First-principles data

DFT-LDA predicts that the (110) surface of monoclinic SnGe2Si2 (space group No. 12) (H-terminated 8.0 Å slab) (remark: doubtful: it includes the strain energy of another functional's geometry) has a surface formation energy with respect to the bulk and H2 molecules of 0.286 J/m².